Calculated properties

formula  symmetry  case  theory  remark  result  experimental value
manganese nickel phosphide (MnNiP)  P21/m  -  DFT-r2SCAN  -  magnetization M 0.00 μB per atom  -
thallium(I) hexafluoroarsenate  R-3  -  DFT-r2SCAN  -  optical permittivity ε_opt 2.37; ionic dielectric constant 6.65; index of refraction (n) 1.54; double refraction 0.022; below-gap reflectance 0.045; high-frequency polarizability α_∞ 9.07 Å³ per formula unit  -
tetragonal zirconium oxide  -  Al_i migration, 3+ charge state  DFT-r2SCAN  1 of the search's elastic bands or relaxations gave no result, which could hide a lower path; The r2SCAN search in 96 sites also met a path whose top is at only about 2.1 eV  E_m in the (0 0 1) plane 3.15 eV; upper bound on the 3D migration barrier 3.33 eV  -
intermetallic Fe3Ni  P63/mmc  under 8 GPa  DFT-PBEsol  -  magnetization M 0.70 μB per atom  -
intermetallic CoNi9Zn2  P4/mmm  -  DFT-r2SCAN  -  CIE L* 86; CIELAB a* (+ red, − green) 0.00; CIE 1976 b* coordinate 4; chroma C* 4  -
thallium ruthenium bromide (Tl3RuBr7)  P1  -  r2SCAN+rVV10  -  occupied Br 4p band center relative to the valence band maximum -2.30 eV  -
intermetallic YAl  Pbcm  -  DFT-r2SCAN  -  R at λ = 450 nm 49 %; R at λ = 550 nm 52 %; R at λ = 633 nm 55 %; R at λ = 650 nm 56 %  -
CaPdZnGe2  I-4m2  -  DFT-r2SCAN  -  real part ε_1 of the complex permittivity for 633 nm light 1.4; imaginary part of the dielectric constant at a wavelength of 633 nm 15  -
Hg(NO3)I  Pnma  electrons  r2SCAN + spin-orbit coupling  -  Seebeck coefficient (1e+18 cm⁻³ doping, 900 K) -710 μV/K; Seebeck coefficient (1e+19 cm⁻³ doping, 900 K) -512 μV/K; Seebeck coefficient (1e+20 cm⁻³ doping, 900 K) -314 μV/K; Seebeck coefficient (1e+21 cm⁻³ doping, 900 K) -124 μV/K  -
L12-ordered Cu3Ag  -  -  revTPSS  -  cell volume per atom 12.7 Å3/atom  -
cobalt vanadium selenide (CoVSe2)  P-4m2  -  r2SCAN+rVV10  -  cell volume per atom 20.3 Å3/atom  -
Fe4N (111) (Pm-3m)/Mo2C (010) (Pbcn) interface  -  -  r2SCAN+rVV10  -  work of separation per unit area 4.91 J/m²; smallest cross-interface atomic separation 1.96 angstrom; ΔΦ (Fe4N relative to Mo2C) 0.40 eV  -
ordered Zr0.5Ti0.5Nb7  Cmmm  -  DFT-r2SCAN  -  real part ε_1 of the complex permittivity for 633 nm light -4.6; imaginary part of the dielectric constant at a wavelength of 633 nm 16  -
ordered Sn0.5Si2Ge0.5C2  Cm  -  DFT-PBEsol  -  minimum optical phonon frequency ω_min at the Γ point (imaginary modes negative) 102.9 cm^-1  -
PtSi (011) (Pnma)/TiO2 (101) (I41/amd) interface  -  -  r2SCAN+rVV10  this method failed a lab check: work of separation  work of separation per unit area 1.27 J/m²  -
Eu2GeSe4  P21  -  r2SCAN+rVV10  -  second-order elastic constant C46 -0.8 GPa  -
β-bismuth(I) iodide  -  -  r2SCAN+rVV10  -  E_hull 12 meV per atom; cohesive energy 2.33 eV atom⁻¹; D_calc 6.89 g cm⁻³; formation energy E_f calculated with spin–orbit coupling (SOC) -0.292 eV atom⁻¹  formation enthalpy = -13.33 kcal/mol (298 K)
ordered PbS0.4Se0.4Te0.2  C2/m  -  DFT (LDA)  doubtful  electron band mass 0.12 mₑ  -
ZrTi4N6  Cmcm  -  DFT-PBEsol  -  plasma frequency along the a axis 4.1 eV; ω_p (E ∥ b) 3.3 eV; Drude plasma energy ħω_p in the c direction 1.9 eV  -
Ag10In3SnSb2  Pm  neutral Sb vacancy (next to 5 Ag, 2 In and 2 Sn), 32-atom cell  DFT-r2SCAN  -  mean radial shift ⟨Δr⟩ of the defect's first neighbours (negative if inward) -0.118 angstrom; maximum change in position of a host atom 0.209 angstrom  -
Ba2FeScAsO3  P4/nmm  -  r2SCAN shifted to the HSE06 gap  -  n_∞ 2.61; optical permittivity ε_opt 6.81; n at 589 nm 3.16; static electronic birefringence 0.367; optical anisotropy Δn (589 nm) 1.301; threshold energy for direct absorption of 1 per micrometer 1.44 eV  -
magnesium zirconium selenide (MgZrSe2)  P63/mmc  (11-20)-oriented surface, t_film = 9.3 Å  DFT-r2SCAN  -  mean nearest-neighbour distance 2.625 angstrom; film thickness measured between the outermost atomic centers 8.172 angstrom; shortest interatomic distance 2.557 angstrom  -
iodine(III) fluoride  Pnma  -  r2SCAN+rVV10  -  c-axis hole mass m_h,c 1.5 mₑ; a-axis hole effective mass 1.7 mₑ; hole effective mass along the b axis 7.7 mₑ  -
thallium scandium sulfide (TlScS2)  P63/mmc  electron carriers  HSE06 + spin-orbit coupling  -  Seebeck coefficient (1e+18 cm⁻³ doping, 300 K) -632 μV/K; Seebeck coefficient (1e+19 cm⁻³ doping, 300 K) -435 μV/K; Seebeck coefficient (1e+20 cm⁻³ doping, 300 K) -249 μV/K; Seebeck coefficient (1e+21 cm⁻³ doping, 300 K) -86 μV/K  -